DFT results

formula & symmetry & functional & remark & result \\
\hline
InTa3O9 & P21/m & r2SCAN+rVV10 & - & unit cell volume 309.7 Å³; number of atoms in the cell 26 \\
AuCuSn₂ & #164 & PET-OMAD-S (machine-learned potential) & - & conventional cell volume 81.11 Å³; number of atoms in the cell 4 \\
6H-ZnS & - & SevenNet-0 (machine-learned potential) & - & unit cell volume (12 atoms) 243.0 Å³ \\
SrMg4 & I4/m & DFT-r2SCAN & - & unit cell volume 280.6 Å³; number of atoms in the cell 10; volume per atom 28.06 Å³ \\
SrCaTi₂O₆ & #121 & DFT-r2SCAN & - & conventional cell volume 232.3 Å³; number of atoms in the cell 20; volume per atom 11.61 Å³ \\
MgPt₃B₂ & #180 & DFT-r2SCAN & - & unit cell volume (Z = 3) 234.0 Å³ \\
Na₂CrO₂ & #71 & SevenNet-l3i5 (machine-learned potential) & - & cell volume V (Z = 2) 139.5 Å³; volume per atom 13.95 Å³ \\
BiAl2SbO6 & P-1 & r2SCAN+rVV10 & - & conventional cell volume (Z = 2) 280.2 Å³; volume per atom 14.01 Å³ \\
Ca₂LaCBi & #123 & r2SCAN+rVV10 & - & unit cell volume 130.2 Å³; number of formula units Z 1; volume per atom 26.05 Å³ \\
CaYPd₆ & #194 & DFT-r2SCAN & - & unit cell volume 276.0 Å³; number of formula units Z 2 \\
Ta₂Mn₂IrRh₃ & #69 & DFT-HSE06 & doubtful: it relaxed to a cell whose proportions differ from the given one's by over 8% & cell volume V 477.1 Å³; number of atoms in the cell 32; volume per atom 14.91 Å³ \\
GeBiSbTe₄ & #8 & r2SCAN+rVV10 & - & conventional cell volume (28 atoms) 908.5 Å³ \\
alpha-B₆O & - & DFT-PBEsol & - & unit cell volume (hexagonal axes) 306.3 Å³; number of formula units Z 6 \\
ScZr₂Bi & #63 & DFT-PBEsol & - & conventional cell volume 375.6 Å³; number of atoms in the cell 16 \\
Er3Co8Sn4 & P63mc & DFT-PBE & - & unit cell volume 504.3 Å³; number of formula units Z 2 \\
BaSrCuO₂Br & #160 & DFT-PBE & - & volume of the conventional unit cell (hexagonal axes) 457.7 Å³; number of formula units Z 3; volume per atom 25.43 Å³ \\
SrZnCl₄ & #88 & MS0 & - & cell volume V 618.0 Å³; number of atoms in the cell 24 \\
ZrB₁₂ & #225 & DFT-r2SCAN & - & unit cell volume 404.1 Å³; number of atoms in the cell 52 \\
Li₂SrTaNbO₇ & #65 & MACE-MPA-0 (machine-learned potential) & - & conventional cell volume 595.5 Å³; number of formula units Z 4 \\
Bi₂Hg₃Se₂Cl₈ & #12 & DFT-r2SCAN & - & unit-cell volume (30 atoms) 847.5 Å³ \\
K₂HgSnS₄ & #121 & DFT-r2SCAN & - & unit-cell volume 415.2 Å³; number of atoms in the cell 16; volume per atom 25.95 Å³ \\
Sn2SSe & C2/m & r2SCAN+rVV10+SOC & - & unit cell volume 406.5 Å³; number of formula units Z 4; volume per atom 25.41 Å³ \\
Li₄Y₃Ni₄Sb₄ & #215 & DFT-r2SCAN & - & unit cell volume 265.1 Å³; number of atoms in the cell 15 \\
In₂AlN₂As & #6 & DFT-PBEsol & - & cell volume V 203.1 Å³; number of atoms in the cell 12 \\
Y₂SnC & #194 & r2SCAN+SOC & - & conventional cell volume (8 atoms) 179.9 Å³ \\
C15 YAl₂ & - & PET-MAD (a learned potential that was trained on r2SCAN), at its own relaxed structure and not DFT's & - & unit cell volume 486.7 Å³; number of formula units Z 8; volume per atom 20.28 Å³ \\
Na₃PbIn₃I₈ & #166 & r2SCAN+rVV10 & - & conventional cell volume (hexagonal axes, Z = 3) 1757 Å³; volume per atom 39.05 Å³ \\
Y₃C₂ & #164 & DFT-r2SCAN & - & unit-cell volume 106.4 Å³; number of atoms in the cell 5 \\
TaBTe & #166 & BEEF-vdW & - & unit cell volume (hexagonal axes) 313.4 Å³; number of formula units Z 6 \\
Cu₆V₂O₇ & #14 & PBE+U & - & cell volume V (30 atoms) 376.5 Å³ \\
FeCoGe₂ & #12 & DFT-r2SCAN & - & volume of the conventional unit cell (Z = 4) 215.4 Å³ \\
Sr₆La₂Al₄O₁₅ & #36 & DFT-r2SCAN & - & unit-cell volume 1526 Å³; number of formula units Z 4 \\